Crystal	Space group	Method	Result
cuprite-type Ag2O	Pn-3m, No. 224	DFT (r2SCAN)	unit cell volume (6 atoms) 107.6 Å³
Ce3Pd3Bi4	I-43d	r²SCAN+rVV10	conventional cell volume 1012 Å³; number of formula units Z 4
Fe2Co5Ni	P4/mmm	PET-OMat-S (machine-learned potential)	cell volume V (8 atoms) 88.59 Å³
HfPdAgAl	F-43m, No. 216	MACE-MPA-0 (machine-learned potential)	cell volume (Z = 4) 276.0 Å³
CsNi2F7	Cmmm, No. 65	PBE+U	conventional cell volume 314.8 Å³; number of formula units Z 2
PbCdSn2TeSe3	C2, No. 5	MACE-MPA-0 (machine-learned potential)	volume of the conventional unit cell (Z = 4) 913.9 Å³
B4PNSb2	Pmm2, No. 25	PET-MAD-S 1.6 (machine-learned potential)	unit cell volume 105.2 Å³; number of atoms in the cell 8
KZr2CO2	P-3m1	DFT (r2SCAN)	unit-cell volume (Z = 1) 83.34 Å³